Calculated properties

| Compound | Symmetry | Theory | Remark | Energy relative to the composition-weighted average of BN and GaN in their F-43m forms [meV/atom] |
|---|---|---|---|---|
| GaBN2 | P-4m2 | DFT (r2SCAN) | doubtful: the cell and its end members may not have kept one structure | 349.8 |